Computed values

compound  symmetry  method  remark  result
tetragonal Pb4SSe3  P4/mmm  LDA  -  unit-cell volume 211.1 Å³; number of formula units Z 1
TiTaAl2C4  C2/m  PET-OMat-S (machine-learned potential)  -  unit-cell volume (16 atoms) 165.0 Å³
Ba2AuN  R3m  HSE06  -  unit-cell volume (hexagonal axes, 12 atoms) 341.6 Å³
tetragonal ordered AgIn0.5Ga0.5Te2  I-42m  B1WC  -  unit-cell volume (16 atoms) 496.7 Å³; volume per atom 31.05 Å³
hexagonal TiNbN2  P-6m2  vdW-DF-C09  -  unit-cell volume 40.74 Å³; number of atoms in the cell 4
MgRuO4F  C2/m  PBEsol  -  unit-cell volume (28 atoms) 430.6 Å³
orthorhombic CaYCo2Si  Imm2  LDA  -  unit-cell volume 168.0 Å³; number of formula units Z 2; volume per atom 16.80 Å³
Ca3Mg6Ge2Si3  P63/m  r2SCAN  -  unit-cell volume 609.6 Å³; number of atoms in the cell 28
Na2AlF5  P4/mmm  LDA  -  unit-cell volume 97.81 Å³; number of formula units Z 1
CsGeS3  P-1  PBEsol  -  unit-cell volume 286.4 Å³; number of formula units Z 2
AgHgBrF2  P21/m  r²SCAN+rVV10  -  unit-cell volume (Z = 2) 188.6 Å³
orthorhombic MgZrZnSn  Pmmm  r2SCAN  -  unit-cell volume (Z = 1) 78.25 Å³
tetragonal MnNi  P4/mmm  r²SCAN+D3  -  unit-cell volume (Z = 1) 24.58 Å³
orthorhombic Mg3Sb2  Fdd2  r²SCAN+rVV10  -  unit-cell volume 1142 Å³; number of formula units Z 8
Ga2AlN2As  P3m1  TM  doubtful: the cell isn't fully relaxed  unit-cell volume 84.95 Å³; number of atoms in the cell 6; volume per atom 14.16 Å³
T′-La2CuO4  I4/mmm  r²SCAN+U  -  unit-cell volume (Z = 2) 201.7 Å³; volume per atom 14.41 Å³